DFT results

Within DFT-r2SCAN, Ti2SnN (R3m, no. 160) is found to have an energy above the convex hull of 30 meV per atom, a cohesion energy of 5.49 eV atom⁻¹, a density of states at the Fermi level of 0.54 per eV per atom, a Sommerfeld parameter γ from the bare DOS at EF of 5.12 mJ/(mol K²), a mass per unit volume of 6.64 g cm⁻³ and an E_form (SOC) of -1.140 eV atom⁻¹.